Calculated properties

compound, space group, functional, result
Sc₂Ni₂Sn, "P4/mbm, No. 127", r2SCAN, superconducting energy gap 0.092 meV; London magnetic penetration depth 55 nm; ξ 650 nm; renormalized Sommerfeld coefficient γ0(1 + λep) 12 mJ/(K² mol of formula units); total density of states at EF (spin up + spin down) 0.72 per eV per atom; unscreened plasma energy ħω_pl 4.4 eV
MoRh₂Zn, "P4/mmm, No. 123", r2SCAN, superconducting energy gap 0.20 meV; relative width of the superconducting gap distribution 160 %; London magnetic penetration depth 37 nm; ξ 450 nm; renormalized Sommerfeld coefficient γ0(1 + λep) 8.0 mJ/(K² mol of formula units); total density of states at EF (spin up + spin down) 0.57 per eV per atom
Li2AgPb, F-43m, r2SCAN, superconducting energy gap 0.061 meV; London magnetic penetration depth 37 nm; ξ 2500 nm; renormalized Sommerfeld coefficient γ0(1 + λep) 3.6 mJ/(K² mol of formula units); total density of states at EF (spin up + spin down) 0.26 per eV per atom; unscreened plasma energy ħω_pl 6.4 eV
BaPdSi3, I4mm, r2SCAN, superconducting energy gap 0.47 meV; relative width of the superconducting gap distribution 43 %; London magnetic penetration depth 50 nm; ξ 210 nm; renormalized Sommerfeld coefficient γ0(1 + λep) 6.6 mJ/(K² mol of formula units); total density of states at EF (spin up + spin down) 0.35 per eV per atom
Ta₃B₄, "Immm, No. 71", PBEsol with spin–orbit coupling, superconducting energy gap 0.029 meV; London magnetic penetration depth 40 nm; ξ 3800 nm; renormalized Sommerfeld coefficient γ0(1 + λep) 5.8 mJ/(K² mol of formula units); total density of states at EF (spin up + spin down) 0.26 per eV per atom; unscreened plasma energy ħω_pl 5.7 eV
SrIrGa₆, "P4/mmm, No. 123", r2SCAN, superconducting energy gap 0.17 meV; relative width of the superconducting gap distribution 30 %; London magnetic penetration depth 47 nm; ξ 650 nm; renormalized Sommerfeld coefficient γ0(1 + λep) 9.1 mJ/(K² mol of formula units); total density of states at EF (spin up + spin down) 0.32 per eV per atom